First-principles data

formula & symmetry & theory & cell volume (Z = 4) [Å³] \\
\hline
Ba$_5$CuC$_2$O$_2$ & Cmcm & DFT-r2SCAN & 1223 \\